Ga3Cu2La [P6/mmm, No. 191]
functional: r²SCAN
K0: 97 GPa